{"compound": "Fe2ZnAl3", "space_group": "I4_122", "method": "r²SCAN", "total magnetic moment per formula unit [μB]": 0.00}
{"compound": "Ag2CrMn3O8", "space_group": "R-3m", "method": "r²SCAN", "remark": "another spin order may be lower", "total magnetic moment per formula unit [μB]": 12.99}
{"compound": "CdGa2SnAs4", "space_group": "I-42m", "method": "HSE06+D3", "total magnetic moment per formula unit [μB]": 0.00}
{"compound": "MnIr7", "space_group": "Fm-3m", "method": "MS0", "remark": "not the ground state", "total magnetic moment per formula unit [μB]": 2.87}